DFT results

| formula | space group | method | result |
|---|---|---|---|
| MoTi | Cmmm, No. 65 | DFT (PBEsol) | unit-cell volume (Z = 2) 61.65 Å³ |
| CdI3Pb | P-31m, No. 162 | r²SCAN+rVV10 | unit-cell volume (10 atoms) 406.3 Å³ |